| crystal | symmetry | functional | formation energy [eV/atom] |
|---|---|---|---|
| GaAlNSb | P3m1, no. 156 | r2SCAN meta-GGA | -0.14 |
| BaAu3Sn | P4/nmm, no. 129 | r2SCAN meta-GGA | -0.58 |
| Rb2NaInI4 | P2/m, no. 10 | r2SCAN meta-GGA | -1.46 |
| Cu2GaAsSe4 | I-42m, no. 121 | DFT (PBEsol) | -0.19 |